| formula | space group | theory | result |
|---|---|---|---|
| Ti3Si2 | P4/mbm | r2SCAN+rVV10 | cell volume 150.5 Å³; number of formula units Z 2 |
| MnP8V | C2 | r2SCAN+rVV10 | volume of the unit cell (20 atoms) 303.2 Å³ |
| As2K2O8Th | P21/c | r2SCAN meta-GGA | conventional cell volume (52 atoms) 790.9 Å³; volume per atom 15.21 Å³ |
| Ba2Co4O8Y | Cmmm | MACE-MPA-0 (machine-learned potential) | unit cell volume (30 atoms) 429.1 Å³ |
| SrCdF4 | R-3m | PET-MAD-S 1.6 (machine-learned potential) | cell volume V (hexagonal axes, 18 atoms) 260.9 Å³ |
| BaPbTi2O6 | Fm-3m | DFT (PBE) | volume of the unit cell 512.6 Å³; number of atoms in the cell 40 |
| gamma′-AlNi3 | Pm-3m | vdW-DF2 | unit cell volume (Z = 1) 48.23 Å³; volume per atom 12.06 Å³ |
| CuHf2Sb3 | P-4m2 | HSE06 hybrid DFT | unit cell volume 130.2 Å³; number of formula units Z 1 |
| AsBInN | R3m | DFT (PBEsol) | unit-cell volume (hexagonal axes) 177.7 Å³; number of formula units Z 3 |
| C2K2Pd | P-3m1 | r2SCAN meta-GGA | cell volume V 119.1 Å³; number of formula units Z 1; volume per atom 23.82 Å³ |
| H2MoO6Zr | R-3 | SevenNet-l3i5 (machine-learned potential) | volume of the unit cell (hexagonal axes) 283.5 Å³; number of formula units Z 3; volume per atom 9.449 Å³ |
| Br3ClIn2Pd | Amm2 | r2SCAN meta-GGA | conventional cell volume (14 atoms) 465.4 Å³ |
| KLiO6Ta2 | R3 | SevenNet-0+D3(BJ) (machine-learned potential) | volume of the conventional unit cell (hexagonal axes) 370.0 Å³; number of formula units Z 3 |
| K3CeU2Te6 | C2/m | r2SCAN+rVV10 | unit cell volume (Z = 2) 893.8 Å³ |
| BrCl2Cu3 | Immm | PET-OMat-S (machine-learned potential) | unit-cell volume 211.0 Å³; number of atoms in the cell 12; volume per atom 17.58 Å³ |
| CaB3O3(OH)5·4H2O | P21/c | PBE+D3 | unit cell volume (Z = 4) 955.8 Å³; volume per atom 8.240 Å³ |
| Re5CN2 | P-6m2 | r2SCAN meta-GGA | unit cell volume (Z = 1) 88.88 Å³ |
| Ag2BeBr4 | I-42m | DFT (PBEsol) | volume of the conventional unit cell 393.1 Å³; number of formula units Z 2 |
| GaInN2 | P3m1 | DFT (PBEsol) | unit cell volume 53.59 Å³; number of formula units Z 1 |
| InMg7 | Fm-3m | rSCAN | cell volume (Z = 4) 721.4 Å³; volume per atom 22.54 Å³ |
| FrTlCl3 | Fm-3m | r2SCAN+rVV10 | cell volume 1362 Å³; number of atoms in the cell 40; volume per atom 34.05 Å³ |
| IrPtTaZn | I-4m2 | vdW-DF | unit-cell volume 126.6 Å³; number of formula units Z 2 |
| Ag4CaNi | P-6m2 | SevenNet-0 (machine-learned potential) | cell volume (6 atoms) 120.6 Å³; volume per atom 20.10 Å³ |
| trirutile MgO6Ta2 | - | r2SCAN meta-GGA | cell volume V (18 atoms) 205.0 Å³ |
| cubic antiperovskite BrNa3O | - | PET-OMAD-S (machine-learned potential) | volume of the conventional unit cell (Z = 1) 94.41 Å³ |
| Ho5Ir2O12 | C2/m | r2SCAN meta-GGA | unit cell volume (Z = 2) 493.6 Å³ |
| Li2PbRaSe4 | I-42m | HSE06 hybrid DFT | unit cell volume (Z = 2) 459.8 Å³ |
| Pb6S2SeTe3 | Cm | DFT (PBEsol) | volume of the unit cell (Z = 2) 716.5 Å³ |
| CdF8H4Zn | F222 | SevenNet-0+D3(BJ) (machine-learned potential) | cell volume 535.4 Å³; number of atoms in the cell 56 |
| Al4AsP2Sb | Amm2 | r2SCAN meta-GGA | conventional cell volume 370.3 Å³; number of formula units Z 2 |
| Na3Y(BO3)2 | P21/c | r2SCAN meta-GGA | unit cell volume 580.3 Å³; number of atoms in the cell 48; volume per atom 12.09 Å³ |
| Sr4MgTe5 | R-3m | PET-OMAD-S (machine-learned potential) | cell volume V (hexagonal axes, 30 atoms) 1012 Å³; volume per atom 33.74 Å³ |